Computed values

MoCr2Si6 in #21 by DFT-PBE => unit-cell volume 225.9 Å³, number of atoms in the cell 18
Sr2BiTaO6 in #12 by DFT (r2SCAN) => conventional cell volume 295.6 Å³, number of atoms in the cell 20
TbMn4Al8 in #139 by DFT (r2SCAN) => unit cell volume (26 atoms) 402.7 Å³
TlCuTiSe3 in #11 by DFT-PBEsol => cell volume (Z = 2) 264.3 Å³
Ti6Fe5In2 in #139 by DFT (r2SCAN) => unit cell volume 395.2 Å³, number of formula units Z 2
Ag3Ge2 in #74 by DFT (r2SCAN) => cell volume V 3136 Å³, number of atoms in the cell 160
Y8Se3 in #166 by DFT-PBEsol => conventional cell volume (hexagonal axes, Z = 3) 912.2 Å³, volume per atom 27.64 Å³
InGa2AlAs4 in Pm by PET-OMat-S (machine-learned potential) => volume of the unit cell 201.3 Å³, number of formula units Z 1
Nb4ZnSnC2 in #187 by DFT-PBEsol => cell volume V 119.0 Å³, number of atoms in the cell 8, volume per atom 14.87 Å³
ZrSiC2 in #160 by PET-MAD-S 1.6+D3(BJ) (machine-learned potential) => unit cell volume (hexagonal axes) 159.2 Å³, number of formula units Z 3
Mo2ReSi in P42/mmc by DFT-PBEsol => volume of the conventional unit cell (8 atoms) 113.8 Å³
ordered Ti1.5Zr1.5MoC4 in #156 by DFT (r2SCAN) => volume of the unit cell 227.6 Å³, number of atoms in the cell 16, volume per atom 14.22 Å³
Mn4VN5 in #87 by DFT (r2SCAN) => cell volume (Z = 2) 183.8 Å³
BaHfAg2Sb4 in #99 by PET-OMAD-S (machine-learned potential) => unit cell volume 201.3 Å³, number of atoms in the cell 8, volume per atom 25.16 Å³
NaAlS2 in I-4m2 by DFT (r2SCAN) => volume of the unit cell 161.5 Å³, number of formula units Z 2, volume per atom 20.19 Å³
SrAg2PbS4 in I-42m by WC => unit cell volume 370.3 Å³, number of atoms in the cell 16
TiRhNi2 in #139 by DFT (LDA) => unit-cell volume (8 atoms) 94.96 Å³
PbSb2O6 in P-31m by DFT (LDA) => conventional cell volume (Z = 1) 126.8 Å³, volume per atom 14.09 Å³
Ba2FeMoO6 in I4/mmm by DFT-PBEsol => cell volume (Z = 2) 260.2 Å³
C13H18N4O2 in #2 by r2SCAN+rVV10 => unit cell volume 623.8 Å³, number of atoms in the cell 74
BaSrRu2Si2 in P4mm by r2SCAN+rVV10 => unit-cell volume 160.8 Å³, number of formula units Z 1
Ta5Nb2MoC8 in Pm by DFT-PBEsol => unit cell volume 178.7 Å³, number of atoms in the cell 16
Cs2CeI5Br in #8 by hybrid DFT (HSE06) (remark: doubtful: this method may have relaxed the cell to another structure than the given one) => volume of the unit cell (18 atoms) 878.2 Å³
AuIn in #63 by DFT (r2SCAN) => unit cell volume 168.6 Å³, number of atoms in the cell 8, volume per atom 21.08 Å³
CuAu2AsS4 in I-42m by hybrid DFT (HSE06) => conventional cell volume 334.8 Å³, number of atoms in the cell 16
Ag in #225 by EAM (force field) => cell volume 68.40 Å³, number of atoms in the cell 4
ZrCo2 in #227 by DFT-PBEsol => volume of the unit cell 315.7 Å³, number of atoms in the cell 24
Ta3W2Co in #123 by DFT (r2SCAN) => conventional cell volume 95.74 Å³, number of atoms in the cell 6
MgCuSn in #216 by DFT (LDA) => unit cell volume 223.9 Å³, number of formula units Z 4
Cu2SnTe3 in #44 by DFT-PBEsol => volume of the unit cell (Z = 2) 335.5 Å³
CoBO3 in R-3c by r2SCAN+U => conventional cell volume (hexagonal axes) 235.2 Å³, number of atoms in the cell 30
Al2PSb in #8 by PET-MAD-S 1.6 (machine-learned potential) => unit-cell volume 394.1 Å³, number of formula units Z 4, volume per atom 24.63 Å³